Simulation summary

* rhombohedral MgHgTe2 [R3m]: r²SCAN unit cell volume (hexagonal axes) 414.4 Å³, number of formula units Z 3, volume per atom 34.53 Å³
* fcc Ir [Fm-3m]: TPSS unit cell volume 57.37 Å³, number of atoms in the cell 4, volume per atom 14.34 Å³
* hexagonal TaTiPtAl3 [P-6m2]: EAM (force field) (remark: doubtful: it relaxed to a cell whose proportions differ from the given one's by over 8%) unit cell volume (Z = 2) 200.5 Å³, volume per atom 16.71 Å³
* tetragonal MgNi4P3 [P4/mmm]: r²SCAN unit cell volume (Z = 1) 100.5 Å³, volume per atom 12.56 Å³
* NaSr3PbB3N6 [R-3m]: HSE06 unit cell volume (hexagonal axes, Z = 3) 644.7 Å³
* AgAsS [Pnma]: PBE unit cell volume (12 atoms) 290.4 Å³
* Cd4Mg3S2Se5 [R3m]: PBEsol unit cell volume (hexagonal axes) 869.3 Å³, number of atoms in the cell 42
* monoclinic Rh4PtNi [Pm]: MACE-MPA-0 (machine-learned potential) unit cell volume (Z = 2) 167.2 Å³, volume per atom 13.93 Å³
* B2 CoGa [Pm-3m]: r²SCAN unit cell volume (Z = 1) 23.28 Å³, volume per atom 11.64 Å³
* rhombohedral LiBiO3 [R-3c]: MACE-MPA-0 (machine-learned potential) unit cell volume (hexagonal axes) 374.8 Å³, number of formula units Z 6
* tetragonal SnSiO4 [I-4m2]: LAK unit cell volume 133.8 Å³, number of atoms in the cell 12, volume per atom 11.15 Å³
* Rb4(O2)3 [Fdd2]: r²SCAN unit cell volume 1600 Å³, number of atoms in the cell 80
* Ni3Sn-type ZrNi3: r²SCAN unit cell volume 102.6 Å³, number of atoms in the cell 8
* Ca2NiSi3 [P-62m]: PET-OMat-S (machine-learned potential) unit cell volume (Z = 3) 356.1 Å³
* monoclinic Cd2InSb5 [C2/m]: r2SCAN+rVV10 unit cell volume (Z = 2) 446.7 Å³
* monoclinic ZnScO2 [P21/c]: r²SCAN unit cell volume 800.0 Å³, number of formula units Z 16
* MoTaS2Se2 [P-6m2]: rev-vdW-DF2 unit cell volume (Z = 1) 119.2 Å³
* rhombohedral Ba6IrPt [R-3]: PBEsol unit cell volume (hexagonal axes) 1089 Å³, number of atoms in the cell 24, volume per atom 45.36 Å³
* tetragonal RbYCdN2 [P-4m2]: PBEsol unit cell volume (Z = 1) 113.6 Å³
* rhombohedral Pt4GeS4Se [R3m]: N12 unit cell volume (hexagonal axes, Z = 3) 484.1 Å³
* tetragonal ZrVN2 [P4/mmm]: r²SCAN (remark: doubtful) unit cell volume 43.77 Å³, number of formula units Z 1
* trigonal PtSTe [P3m1]: PBE+D3(BJ) unit cell volume 60.09 Å³, number of atoms in the cell 3, volume per atom 20.03 Å³
* cubic CaLaCoGa [F-43m]: HSEsol (remark: not the ground state) unit cell volume (16 atoms) 389.4 Å³
* trigonal Ga2AlBN4 [P3m1]: LDA unit cell volume (Z = 1) 76.74 Å³, volume per atom 9.592 Å³
* orthorhombic Ti3AlO [Cmcm]: r²SCAN unit cell volume (Z = 4) 273.8 Å³, volume per atom 13.69 Å³
* double perovskite Cs2BiCuCl6: r2SCAN+rVV10 unit cell volume (40 atoms) 1128 Å³
* NiRh2 [Immm]: r²SCAN unit cell volume 77.04 Å³, number of formula units Z 2
* La2WO6 [Ccce]: r²SCAN unit cell volume 541.1 Å³, number of atoms in the cell 36
* cubic BaSrDyTaO6 [F-43m]: SevenNet-l3i5 (machine-learned potential) unit cell volume 609.9 Å³, number of formula units Z 4
* Ti3Nb2Mn7 [P-3m1]: r²SCAN unit cell volume (12 atoms) 175.7 Å³
* tetragonal CaNi2As2 [I4/mmm]: PBEsol unit cell volume (Z = 2) 160.6 Å³, volume per atom 16.06 Å³
* rhombohedral WMo6 [R-3m]: PET-OMat-S (machine-learned potential) unit cell volume (hexagonal axes) 332.8 Å³, number of formula units Z 3, volume per atom 15.85 Å³